We ran PBEsol on orthorhombic TiNb2Mo [Immm, orthorhombic] and found that its volume of the conventional unit cell is 132.3 Å³ and its number of atoms in the cell is 8.

When tetragonal TaVPt6 [P4/mmm, tetragonal] is calculated with r2SCAN, the volume of the conventional unit cell is 121.8 Å³ and the number of atoms in the cell is 8.

When trigonal Mg2Zn2InNS4 [P3m1, trigonal] is calculated with r2SCAN, the volume of the conventional unit cell is 1434 Å³ and the number of formula units Z is 8.

When rhombohedral CdAlSbTe [R3m, rhombohedral] is calculated with r2SCAN, the volume of the conventional unit cell (hexagonal axes) is 384.5 Å³ and the number of atoms in the cell is 12.

When orthorhombic K2TlPO4 [Imm2, orthorhombic] is calculated with MACE-MPA-0 (machine-learned potential), the volume of the conventional unit cell is 291.3 Å³, the number of formula units Z is 2 and the volume per atom is 18.21 Å³.

When hexagonal W5PtC4 [P-6m2, hexagonal] is calculated with r2SCAN, the volume of the conventional unit cell (Z = 1) is 115.1 Å³ and the volume per atom is 11.51 Å³.

We ran r2SCAN on rhombohedral Cu2Cr3TiS8 [R-3m, rhombohedral] and found that its volume of the conventional unit cell (hexagonal axes, Z = 3) is 724.9 Å³.

We ran PBE on orthorhombic HoCoGe [Pnma, orthorhombic] and found that its volume of the conventional unit cell (Z = 4) is 207.5 Å³ and its volume per atom is 17.29 Å³.

When triclinic AuBr2 [P-1, triclinic] is calculated with r²SCAN+rVV10, the volume of the conventional unit cell is 339.2 Å³ and the number of atoms in the cell is 12.

When ZnSb2S [R3m] is calculated with PBEsol+D3, the volume of the conventional unit cell (hexagonal axes, Z = 3) is 308.5 Å³.

We ran PET-OMat-S (machine-learned potential) on L21 NbCo2Al and found that its volume of the conventional unit cell (Z = 4) is 212.7 Å³.

When tetragonal TaRh [P4/mmm, tetragonal] is calculated with r2SCAN, the volume of the conventional unit cell (2 atoms) is 31.35 Å³.

When ScBN2 [P-3m1] is calculated with PBEsol, the volume of the conventional unit cell is 98.50 Å³ and the number of atoms in the cell is 12.

When tetragonal WGe2 [I4/mmm, tetragonal] is calculated with vdW-DF3-opt1, the volume of the conventional unit cell (6 atoms) is 89.55 Å³.

We ran r²SCAN+SOC on tetragonal CaNb2Ru3 [P4/mmm, tetragonal] and found that its volume of the conventional unit cell (Z = 1) is 103.5 Å³.

When C4H12Br4FeAs [F-43m] is calculated with HSE06+D3, the volume of the conventional unit cell is 1394 Å³, the number of atoms in the cell is 88 and the volume per atom is 15.84 Å³.

We ran PET-OMat-S (machine-learned potential) on awaruite (FeNi3) and found that its volume of the conventional unit cell (Z = 1) is 44.03 Å³ and its volume per atom is 11.01 Å³.

When rhombohedral BaSrSeTe [R3m, rhombohedral] is calculated with SCAN, the volume of the conventional unit cell (hexagonal axes) is 444.2 Å³ and the number of formula units Z is 3.

When trigonal LiBeSc5V2N8 [P3m1, trigonal] is calculated with r2SCAN, the volume of the conventional unit cell (Z = 1) is 169.8 Å³.

When orthorhombic MoOF [Pmn21, orthorhombic] is calculated with r²SCAN+U, the volume of the conventional unit cell (6 atoms) is 77.94 Å³ and the volume per atom is 12.99 Å³.

When cubic Xe [Im-3m, cubic] is calculated with HSE06+D3, the volume of the conventional unit cell is 146.1 Å³, the number of atoms in the cell is 2 and the volume per atom is 73.03 Å³.

We ran PBE on L1₁-ordered PtCu and found that its volume of the conventional unit cell (hexagonal axes, 6 atoms) is 84.60 Å³.

When trigonal CsHgBiF6 [P312, trigonal] is calculated with PBEsol, the volume of the conventional unit cell (Z = 1) is 207.1 Å³.

When tetragonal SrRhGe3 [I4mm, tetragonal] is calculated with PBEsol, the volume of the conventional unit cell is 197.3 Å³ and the number of formula units Z is 2.

We ran r²SCAN+rVV10 on orthorhombic BaCd2I6 [Pmmn, orthorhombic] and found that its volume of the conventional unit cell is 768.6 Å³ and its number of formula units Z is 2.

We ran PBEsol on hexagonal YRu [P63/mmc, hexagonal] and found that its volume of the conventional unit cell is 89.24 Å³ and its number of formula units Z is 2.

When hexagonal NiAl [P63/mmc, hexagonal] is calculated with r2SCAN, the volume of the conventional unit cell (Z = 2) is 55.24 Å³.

We ran r²SCAN+rVV10 on tetragonal Rb2ThBr5Cl [I4mm, tetragonal] and found that its volume of the conventional unit cell (Z = 2) is 646.4 Å³ and its volume per atom is 35.91 Å³.

When monoclinic Rb2CaCd2Te4 [C2/m, monoclinic] is calculated with r²SCAN+rVV10, the volume of the conventional unit cell is 641.0 Å³, the number of formula units Z is 2 and the volume per atom is 35.61 Å³.

When TiNbV2N4 [P3m1] is calculated with PET-OMat-S (machine-learned potential), the volume of the conventional unit cell (Z = 1) is 89.65 Å³ and the volume per atom is 11.21 Å³.

We ran r²SCAN+rVV10 on orthorhombic WMo2CoRu [Fmm2, orthorhombic] and found that its volume of the conventional unit cell (Z = 4) is 283.8 Å³.

We ran WC on trigonal Cd2SSe [P3m1, trigonal] and found that its volume of the conventional unit cell is 213.1 Å³ and its number of formula units Z is 2.